Computed values

optB88-vdW gives MnBaO3 (P63mc) (remark: in its own antiferromagnetic order) a total magnetic moment of 0.00 μB/formula unit.
r²SCAN predicts that LiFe6Ge4 (R-3m) (remark: not the ground state) has a total magnetic moment of 13.44 μB/formula unit.
r²SCAN gives Ga2MgSc2 (P4/mbm) a magnetic moment per formula unit of 0.00 μB.
vdW-DF-cx predicts that Sr3Na12Rb2Te10 (R-3m) has a magnetic moment per formula unit of 0.00 μB.